Computed values

When triclinic Al₅InAs₃P₃ (P1) is calculated with DFT (PBEsol), the unit cell volume is 268.6 Å³, the number of formula units Z is 1 and the volume per atom is 22.39 Å³.
We ran SevenNet-0 (machine-learned potential) on LaRhCo2 (R-3m) and found that its unit cell volume (hexagonal axes) is 219.9 Å³ and its number of atoms in the cell is 12.
We ran GFN1-xTB (tight binding) on wurtzite GaAs and found that its unit cell volume (4 atoms) is 96.26 Å³.
When trigonal MoCl₆ (P3̄1m) is calculated with PET-OMat-S+D3(BJ) (machine-learned potential), the unit cell volume is 175.6 Å³ and the number of atoms in the cell is 7.
When tetragonal BaPt₂P (I4₁/amd) is calculated with HSE06 hybrid DFT, the unit cell volume (Z = 4) is 418.9 Å³ and the volume per atom is 26.18 Å³.
We ran r2SCAN meta-GGA on YFeC2 (Cc) and found that its unit cell volume (16 atoms) is 191.6 Å³.
When rhombohedral RbLuAsI (R3m) is calculated with SCAN, the unit cell volume (hexagonal axes) is 404.8 Å³ and the number of atoms in the cell is 12.
We ran r2SCAN meta-GGA on γ-MoC and found that its unit cell volume is 20.68 Å³ and its number of atoms in the cell is 2.